r²SCAN gives LiNiO2 in P21/c (remark: the magnetic order is undecided) a largest local moment of 0.84 Bohr magnetons, a spontaneous magnetization of 0.00 T and an energy change from FM to the most stable non-FM ordering of 0.0 meV per magnetic atom.
r²SCAN+rVV10 predicts that MoCl2F in C2/m has a largest local moment of 1.27 Bohr magnetons, a spontaneous magnetization of 0.00 T and an energy change from FM to the most stable non-FM ordering of -265 meV per magnetic atom.
r²SCAN predicts that KCr3SiO8 in Cm (remark: the magnetic order is undecided) has a largest local moment of 1.99 Bohr magnetons, a spontaneous magnetization of 0.61 T and an energy change from FM to the most stable non-FM ordering of 1 meV per magnetic atom.
r²SCAN+U predicts that Li2CoO3 in Fddd has a largest local moment of 0.94 Bohr magnetons, a spontaneous magnetization of 0.00 T and an energy change from FM to the most stable non-FM ordering of -5 meV per magnetic atom.
r²SCAN gives PrRhGe in P4/nmm (remark: 4f moments left out) a largest local moment of 0.07 Bohr magnetons, a spontaneous magnetization of 0.04 T, an unsigned degree of spin polarisation at EF of 46 % and an energy change from FM to the most stable non-FM ordering of 13 meV per magnetic atom.
r²SCAN+U gives SrFeO2F in P4/mmm a largest local moment of 3.90 Bohr magnetons, a spontaneous magnetization of 0.00 T and an energy change from FM to the most stable non-FM ordering of -263.7 meV per magnetic atom.
r²SCAN gives Eu2TiO5 in P21/m a largest local moment of 5.99 Bohr magnetons, a spontaneous magnetization of 1.25 T and an energy change from FM to the most stable non-FM ordering of 2 meV per magnetic atom.
r²SCAN predicts that TmFe2O4 in R-3m (remark: 4f moments left out; the magnetic order is undecided) has a largest local moment of 3.55 Bohr magnetons, a spontaneous magnetization of 0.00 T and an unsigned degree of spin polarisation at EF of 0.0 %.